DFT results

Q: What does DFT-r2SCAN give for Ca3MnN3 in P63/m?
A: The modulus of elasticity in shear is 49.9 GPa, the E-modulus is 126 GPa, the Poisson's ratio ν is 0.26, the D_calc is 3.25 g cm⁻³, the hydrostatic bulk modulus is 87.4 GPa and the A^U is 0.21.

Task: estimate the r2SCAN+U result for Na2Ni3F8 in C2/m, No. 12.
Answer: Curie-Weiss temperature θCW 13 K